Sn4Mn6ZrP2 (P6/mmm) by r²SCAN => magnetic moment 0.00 μB per formula unit
V2WMoS8 (Imm2) by HSE06+D3(BJ) (remark: another spin order may be lower) => total magnetic moment 2.00 μB per formula unit
Hf3Li5Se8 (R-3m) by r2SCAN+rVV10 => magnetic moment 0.00 μB/formula unit
CaSi2 (P6_3/mmc) by r²SCAN => total magnetic moment 0.00 μB per formula unit
Mn4TiTa (F-43m) by AM05 (remark: other calculations of this phase find no net moment) => total spin moment 1.91 μB per formula unit
La2Po2O7 (Fd-3m) by r2SCAN+rVV10 => total magnetic moment per formula unit 0.00 μB
AlPS4 (I-4) by HSE06 => magnetic moment 0.00 μB per formula unit
DyNiSi2 (Cmcm) by PBEsol (remark: not the ground state) => magnetic moment 4.79 μB per formula unit
Ga7Rh2Sm (I4/mmm) by r²SCAN (remark: 4f moments left out) => total spin moment 0.00 μB/formula unit
Co2ReGe (Fm-3m) by PBEsol (remark: another spin order may be lower) => magnetic moment 2.77 μB/formula unit
NbVO4 (F222) by PBEsol (remark: another spin order may be lower) => total spin moment per formula unit 1.84 μB
Li3Ni2RuO6 (C2) by r2SCAN+U => net moment 0.00 μB per formula unit
Ti4Ru7As6 (Im-3m) by revTPSS => magnetic moment 0.00 μB per formula unit
scheelite-type VGdO4 by HSE06 (remark: other calculations of this phase find no net moment) => magnetic moment 7.00 μB/formula unit
Pb6ZrO8 (P21/c) by SCAN => magnetic moment per formula unit 0.00 μB
CoCaF6 (R-3m) by TASK (remark: another spin order may be lower) => net magnetic moment per formula unit 5.00 μB